1. CuAl (#187): PET-OMat-S (machine-learned potential) cell volume (Z = 1) 31.58 Å³, volume per atom 15.79 Å³
2. ZrPt$_{2}$Ge$_{3}$ (#6): HSE unit-cell volume 114.1 Å³, number of formula units Z 1
3. KY4In2N3 (R-3m): GGA-PBEsol cell volume (hexagonal axes) 605.1 Å³, number of formula units Z 3
4. TiGe3O8 (P-4m2): PET-OMAD-S (machine-learned potential) cell volume 260.5 Å³, number of formula units Z 1, volume per atom 21.71 Å³
5. LaAuO$_{2}$ (#166): revPBE+D3(BJ)+U volume of the unit cell (hexagonal axes, Z = 3) 231.0 Å³, volume per atom 19.25 Å³
6. TbVB4 (Cmmm): r²SCAN cell volume V (24 atoms) 241.7 Å³
7. BiAlO$_{2}$S (#99): SevenNet-l3i5 (machine-learned potential) volume of the unit cell (5 atoms) 77.70 Å³, volume per atom 15.54 Å³
8. Sc$_{3}$AlC (#194): rev-vdW-DF2 cell volume 182.9 Å³, number of atoms in the cell 10
9. Tl$_{5}$CrSe$_{4}$ (#12): r2SCAN+rVV10 conventional cell volume (20 atoms) 554.4 Å³
10. In$_{4}$SnSe$_{4}$ (#205): r2SCAN+rVV10 unit cell volume (72 atoms) 2084 Å³
11. Y2Pd2Si (C2/m): GGA-PBEsol cell volume 195.6 Å³, number of formula units Z 2
12. Cu$_{2}$GaCrO$_{4}$ (#164): r2SCAN+rVV10 cell volume V (Z = 1) 86.00 Å³, volume per atom 10.75 Å³
13. Mg$_{3}$Nb$_{2}$O$_{8}$ (#12): r2SCAN+rVV10 cell volume V (26 atoms) 318.0 Å³, volume per atom 12.23 Å³
14. V2Fe2RuTe (I4/mmm): r2SCANh volume of the unit cell 430.8 Å³, number of atoms in the cell 24
15. TaPd (P4/nmm): SCAN unit cell volume 64.54 Å³, number of formula units Z 2
16. Na$_{4}$Pb$_{5}$Mn$_{2}$Te$_{9}$ (#139): r²SCAN cell volume 1271 Å³, number of atoms in the cell 40